Within r2SCAN meta-GGA, IrY8 (P-62m) is found to have a μ_0M_s of 0.084 T and a Fermi-level spin polarization of 12 %.
InMg2La3 (P4/mmm) was studied in r2SCAN meta-GGA, where its μ_0M_s equals 0.013 T and its Fermi-level spin polarization equals -4 %.
VNi3SeS3 (R3m) was studied in r2SCAN meta-GGA, where its μ_0M_s equals 0.23 T and its Fermi-level spin polarization equals -68 %.
Within r2SCAN meta-GGA, AlSc3 (P63/mmc) is found to have a μ_0M_s of 0.22 T and a Fermi-level spin polarization of 51 %.
Within r2SCAN meta-GGA, Pd15CoFe4 (P4/mmm) is found to have a μ_0M_s of 0.85 T and a Fermi-level spin polarization of -47 %.
Within r2SCAN meta-GGA, PdSr3Ba (Pm-3m) is found to have a μ_0M_s of 0.018 T and a Fermi-level spin polarization of -34 %.
Pd2Fe (P-3m1) was studied in r2SCAN meta-GGA, where its μ_0M_s equals 1.04 T and its Fermi-level spin polarization equals -62 %.
Within r2SCAN meta-GGA, Fe2NbTi (P4/mmm) is found to have a μ_0M_s of 0.29 T and a Fermi-level spin polarization of 0.0 %.
Within r2SCAN meta-GGA, Pt12PdNi6 (R-3) is found to have a μ_0M_s of 0.42 T and a Fermi-level spin polarization of -47 %.
Cu2CeKP2 (P-3m1) was studied in r2SCAN meta-GGA, where its μ_0M_s equals 0.092 T and its Fermi-level spin polarization equals 69 %.
VZnF6 (C2/m) was studied in r2SCAN+U, where its μ_0M_s equals 0.11 T.
Within r2SCAN meta-GGA, NpLiF6 (Fm-3m) is found to have a μ_0M_s of 0.17 T.
Within r2SCAN meta-GGA, Hg3MgRb2F12 (R-3m) is found to have a μ_0M_s of 0.069 T and a Fermi-level spin polarization of -100 %.
Within r2SCAN meta-GGA, PtBiCa2O6 (P21/c) is found to have a μ_0M_s of 0.087 T and a Fermi-level spin polarization of 26 %.
NiCo3Mn4 (P4/mmm) was studied in r2SCAN meta-GGA, where its μ_0M_s equals 2.13 T and its Fermi-level spin polarization equals 87 %.
NpRb3O4 (P2/c) was studied in r2SCAN meta-GGA, where its μ_0M_s equals 0.15 T.
Within r2SCAN+U+rVV10, V2TlNaCl8 (R-3) is found to have a μ_0M_s of 0.15 T.
Within r2SCAN meta-GGA, Zn6PdTi5 (Immm) is found to have a μ_0M_s of 0.059 T and a Fermi-level spin polarization of 6 %.
CoCrY2Si2C (Cm) was studied in r2SCAN meta-GGA, where its μ_0M_s equals 0.12 T and its Fermi-level spin polarization equals 27 %.
Within r2SCAN meta-GGA, Ca9Sn3N2 (P-3m1) is found to have a μ_0M_s of 0.031 T and a Fermi-level spin polarization of 8 %.
Within r2SCAN meta-GGA, Ga2VZr6 (P-62m) is found to have a μ_0M_s of 0.044 T and a Fermi-level spin polarization of -4 %.
Within r2SCAN meta-GGA, NpYGe2O8 (I-4m2) is found to have a μ_0M_s of 0.15 T.
Within r2SCAN meta-GGA, Pu3Na3TeS8 (R-3m) is found to have a μ_0M_s of 0.46 T.
Cs2Pu2Cl7 (Cmmm) was studied in r2SCAN+rVV10, where its μ_0M_s equals 0.35 T and its Fermi-level spin polarization equals 100 %.